Cl4 Cu1 In1 in I-4 by rev-vdW-DF2 => net moment per formula unit 0.00 μB
Ag2 Eu1 Si2 in Fmmm by DFT-PBEsol (remark: another spin order may be lower) => net moment per formula unit 6.74 μB
B2 Ir3 Pu1 in P6/mmm by DFT (LDA) (remark: other calculations of this phase find no net moment) => net moment per formula unit 5.11 μB
Cr1 P2 Ru3 in Pmc21 by DFT (r2SCAN) => net moment per formula unit 0.00 μB